First-principles data

r²SCAN predicts that Al12Ga4LiAs16 (I-43m, #217) has a unit cell volume of 1481 Å³ and a number of formula units Z of 2. GGA-PBE predicts that YScAlN3 (C2/c) has a unit cell volume of 282.4 Å³ and a number of formula units Z of 4. r²SCAN gives MnMgGe (P-62m, #189) a unit cell volume (Z = 3) of 155.4 Å³. GGA-PBEsol gives Ni2Pd3PtFe2 (Amm2, #38) a unit cell volume of 208.1 Å³ and a number of formula units Z of 2. r²SCAN predicts that KNa2Cl3 (P-3m1) has a unit cell volume of 149.0 Å³ and a number of formula units Z of 1. LDA gives nickel diselenide (P-3m1, #164) a unit cell volume (3 atoms) of 50.06 Å³. PET-OMAD-S (machine-learned potential) gives Zr6Ru2Li3Zn (I4mm) a unit cell volume (Z = 2) of 422.8 Å³. GGA-PBEsol predicts that NiAgIr3 (Cm) has a unit cell volume (Z = 2) of 138.7 Å³. r²SCAN gives stannite SnHgCu2Se4 a unit cell volume (16 atoms) of 395.5 Å³. CHGNet 0.3.0 (machine-learned potential) predicts that FeSrOTe (Cmcm, #63) (remark: doubtful: it relaxed to a cell whose proportions differ from the given one's by over 8%) has a unit cell volume of 396.1 Å³ and a number of formula units Z of 4. r²SCAN predicts that NbTiHf2N (P4/mmm, #123) has a unit cell volume of 82.55 Å³ and a number of formula units Z of 1. r²SCAN gives yttrium diboride (I4/mmm, #139) a unit cell volume (6 atoms) of 94.97 Å³ and a volume per atom of 15.83 Å³. r²SCAN+rVV10 predicts that PdCsBr3 (Pm-3m, #221) has a unit cell volume of 143.3 Å³ and a number of formula units Z of 1. GFN1-xTB (tight binding) predicts that WNbSSe3 (Pmm2, #25) has a unit cell volume of 211.8 Å³ and a number of atoms in the cell of 12. BEEF-vdW predicts that TiPd3Zn4 (P4/mmm) has a unit cell volume (Z = 1) of 120.6 Å³. GGA-PBEsol predicts that ScLa3 (Imm2, #44) has a unit cell volume (Z = 2) of 253.1 Å³. r²SCAN predicts that ZnBe2O3 (I-4m2) has a unit cell volume (12 atoms) of 99.48 Å³ and a volume per atom of 8.290 Å³. r²SCAN+rVV10 gives germanium selenide (Pnma, #62) a unit cell volume of 570.7 Å³, a number of formula units Z of 12 and a volume per atom of 23.78 Å³. r²SCAN gives CuIrTeO6 (P-31c) a unit cell volume of 201.1 Å³ and a number of formula units Z of 2. GGA-PBEsol predicts that Ga6N5P (P3m1, #156) has a unit cell volume (Z = 1) of 151.2 Å³ and a volume per atom of 12.60 Å³. HSE03+SOC predicts that SnPt6Mg (P4/mmm, #123) has a unit cell volume (Z = 1) of 124.9 Å³. MACE-MPA-0 (machine-learned potential) predicts that ordered Hf0.5Zr0.5GeO4 (C2/m, #12) has a unit cell volume of 272.9 Å³, a number of atoms in the cell of 24 and a volume per atom of 11.37 Å³. r²SCAN+rVV10 predicts that NiYC2 (Amm2, #38) has a unit cell volume of 96.08 Å³, a number of atoms in the cell of 8 and a volume per atom of 12.01 Å³. r²SCAN predicts that In2CuSeS3 (P1, #1) has a unit cell volume of 169.4 Å³, a number of formula units Z of 1 and a volume per atom of 24.20 Å³. r²SCAN+rVV10 predicts that LiRb2SbBr6 (Fm-3m, #225) has a unit cell volume (Z = 4) of 1290 Å³. r²SCAN+U+rVV10 gives Rb3MnCl5 (I4/mcm) a unit cell volume of 1077 Å³, a number of formula units Z of 4 and a volume per atom of 29.93 Å³. r²SCAN gives Mg30BaB42 (P31m, #157) a unit cell volume of 889.1 Å³ and a number of atoms in the cell of 73. r²SCAN gives SrCo6As4 (P-6m2) a unit cell volume (11 atoms) of 152.9 Å³ and a volume per atom of 13.90 Å³. LDA gives BiPbPd5 (Cm, #8) a unit cell volume of 233.5 Å³ and a number of formula units Z of 2. SevenNet-l3i5 (machine-learned potential) predicts that HfZrPbSrO6 (Pm, #6) has a unit cell volume of 147.4 Å³ and a number of formula units Z of 1. SCAN predicts that CaB6 (Pm-3m) has a unit cell volume of 70.28 Å³ and a number of atoms in the cell of 7. LDA predicts that B2 MnV has a unit cell volume of 22.17 Å³, a number of formula units Z of 1 and a volume per atom of 11.09 Å³.